Calculated properties

r²SCAN+rVV10 predicts that BaCsP [P4/nmm] has a total magnetic moment per formula unit of 0.00 μB.
PBEsol+SOC predicts that GeMnS4 [C2/m] (remark: other calculations of this phase find no net moment) has a total magnetic moment per formula unit of 2.87 μB.
r2SCAN gives CsAu(IO3)4 [P1] a total magnetic moment per formula unit of 0.00 μB.
PBE gives cerium monosilicide (CeSi) [Pnma] a total magnetic moment per formula unit of 0.83 μB.
vdW-DF3-opt2 gives Sn2Te3 [Pnma] a total magnetic moment per formula unit of 0.00 μB.
PBEsol predicts that MnFe3Co2Ni4 [Pmm2] (remark: doubtful; another spin order may be lower) has a total magnetic moment per formula unit of 10.26 μB.
r²SCAN+rVV10 predicts that F12K2Ra2V3 [P3m1] (remark: the magnetic order is undecided) has a total magnetic moment per formula unit of 3.00 μB.
r²SCAN+rVV10 gives Zn2SbI [P-4m2] a total magnetic moment per formula unit of 0.00 μB.
HSE06 predicts that ClLaNb2NiO7 [P4/mmm] (remark: another spin order may be lower) has a total magnetic moment per formula unit of 2.00 μB.
PBE predicts that Co3Mn3Sn2 [P4mm] (remark: not the ground state) has a total magnetic moment per formula unit of 11.24 μB.
r2SCAN predicts that Ag18N6NiO18Se5 [P3] has a total magnetic moment per formula unit of 0.00 μB.
r²SCAN+rVV10 predicts that Cl3In3S2Te [Cmc21] has a total magnetic moment per formula unit of 0.00 μB.
r²SCAN+rVV10 predicts that YAl3S6 [I41/amd] has a total magnetic moment per formula unit of 0.00 μB.
r2SCAN gives zinc hexafluorostannate (ZnSnF6) [R-3] a total magnetic moment per formula unit of 0.00 μB.
r²SCAN+rVV10 predicts that Ca3Se4Sn [Pm-3m] has a total magnetic moment per formula unit of 0.00 μB.
MS2 gives molybdenum(III) bromide (MoBr3) [Pmmn] (remark: in its own antiferromagnetic order) a total magnetic moment per formula unit of 0.00 μB.